Calculated properties

* Sr3Pt3Ga [C2/m, no. 12]: DFT-r2SCAN EFG tensor eigenvalue Vzz for Ga 4.03 ×10²¹ V/m², η of the EFG at Ga 0.10, Ga quadrupolar coupling magnitude 16.6 MHz, highest-frequency Ga NQR line 8.34 MHz
* hexagonal AuSn(10-10)/pyrochlore Gd2Ti2O7(110): r²SCAN+rVV10 shortest distance across the interface 2.08 Å, interface dipole 1.28 eV
* CaY2GaO [P4/mmm]: DFT-r2SCAN CIELAB lightness L* 79, CIELAB a* -3, yellowness (b*) 4, CIELAB chroma C* 5
* Cs2TaNiSe4 [C2/c, no. 15]: r²SCAN+rVV10 EFG tensor eigenvalue Vzz for Cs 2.57 ×10²¹ V/m², η of the EFG at Cs 0.87, Cs quadrupolar coupling magnitude 0.213 MHz, highest-frequency Cs NQR line 0.042 MHz, EFG tensor eigenvalue Vzz for Ni -19.1 ×10²¹ V/m², η of the EFG at Ni 0.17
* TlCrS2 [R3m, no. 160]: DFT-r2SCAN mean Bader atomic volume of thallium 26.4 Å³, mean Bader atomic volume of chromium 9.9 Å³, mean Bader atomic volume of sulfur 23.3 Å³
* Ge(SeO3)2 [P21/c, no. 14], Va_O×, site 4e at 0.28 0.16 0.98, O-rich: DFT-r2SCAN ΔEf without atomic relaxation 3.40 eV, total magnetic moment change ΔM 0.0 μB
* CsNpCuPo3 [Cmcm, no. 63]: r²SCAN+rVV10 mean Bader atomic volume of cesium 38.7 Å³, mean Bader atomic volume of neptunium 23.4 Å³, mean Bader atomic volume of copper 17.9 Å³, mean Bader atomic volume of polonium 46.9 Å³
* La4N2Se2S [C2/m]: DFT-r2SCAN static dielectric constant 22.1
* CdI2-type silicon disulfide, negative charge carriers (e⁻): HSE06 with spin–orbit coupling thermopower S with 1e+18 carriers/cm³ at 300 K -585 μV/K, thermopower S with 1e+19 carriers/cm³ at 300 K -387 μV/K, thermopower S with 1e+20 carriers/cm³ at 300 K -193 μV/K, thermopower S with 1e+21 carriers/cm³ at 300 K -48 μV/K
* Y2CdMgAs2O2 [P-4m2]: DFT-r2SCAN effective mass of electrons 1.19 mₑ
* Sr2Ir2O7 [Fd-3m]: DFT-r2SCAN unscreened plasma frequency 2.20 eV, rms band velocity at the Fermi level 2.11 ×10⁵ m/s, product of electrical resistivity ρ and carrier mean free path λ 23.3 ×10⁻¹⁶ Ω m², current spin polarisation P -41 %
* Hf3O [R-3c, no. 167]: the Boltzmann equation for a metal (r²SCAN, scaled by Ziman's formula, with PBEsol's spin-orbit correction) phonon-limited resistivity at 77 K from the Ziman formula (r2SCAN, including any spin-orbit correction) 8.80 micro-ohm cm